Ga₇CdBa₂ (space group P4̄m2) was studied in r²SCAN, where its density equals 6.32 g/cm³, its energy above competing phases equals 8 meV/atom, its cohesive energy equals 2.98 eV/atom and its states at Fermi level equals 0.31 per eV per atom. Within r2SCAN+U, Cr₂CoMgBa₂F₁₄ (space group C2/c) is found to have a density of 4.67 g/cm³ and an energy above competing phases of 27 meV/atom. barium metavanadate (space group C222) was studied in r²SCAN, where its density equals 3.92 g/cm³, its energy above competing phases equals -13 meV/atom and its cohesive energy equals 5.98 eV/atom. Within r2SCAN+rVV10, amorphous Ga87Sn13 oxide (remark: a learned potential made the glass) is found to have a density of 5.51 g/cm³. Within r2SCAN+rVV10, amorphous Hf92Ge8 oxide (remark: a learned potential made the glass) is found to have a density of 9.072 g/cm³, a Young's modulus of 143.083 GPa, a mean coordination of the cations of 6.280, a mean bond length of 2.088 Å and a formation energy of -3.569 eV/atom. Within r²SCAN, HgMg₂Te₃ (space group Cc) is found to have a density of 5.11 g/cm³, an energy above competing phases of 11 meV/atom and a cohesive energy of 2.54 eV/atom. Within r²SCAN, Th2Zn17-type Al₂Fe₁₅Sm₂ is found to have a density of 7.33 g/cm³, an energy above competing phases of 82 meV/atom and a states at Fermi level of 0.68 per eV per atom. Within r²SCAN, potassium metagallate (space group Pbca) is found to have a density of 3.88 g/cm³, an energy above competing phases of -126 meV/atom and a cohesive energy of 4.36 eV/atom. Experiment gives it a density of 3.78 g/cm³.